compound  space group  theory  remark  net moment [μB/formula unit]
Ta4FeRu2  I4/mmm  r2SCAN  the magnetic order is undecided  1.09
Fe4O9Sc2  R-3c  r2SCAN+U  -  0.00
CaNiY  Cmcm  r2SCAN  -  0.00
InNb6Sn  Pm-3  r2SCAN  -  1.1
CdNa2Sn  P63/mmc  rev-vdW-DF2  -  0.00
Au5Fe  Cmmm  r2SCAN  not the ground state  3.33
C9H10Cl2CuN2  P-1  r2SCAN+rVV10  -  0.00
monoclinic AlGaO3  C2/m  r2SCANh  -  0.00
Ag3Nb4S8  P63mc  r2SCAN  -  0.00
Li2BaHfSi2O8  P-3  HSE06  -  0.00
Ca2InF7  Aem2  r2SCAN  -  0.00
Cs3AgI4  P-421c  PBE  -  0.00
CrFeNiZn  P4mm  r2SCAN  another spin order may be lower  7.08
Ta2Mn3Fe  P63/mmc  r2SCAN  -  0.00
Al2Ba2CaGa2  Immm  r2SCAN  -  0.00
FSSm  P4/nmm  HSE06  other calculations of this phase find no net moment  5.00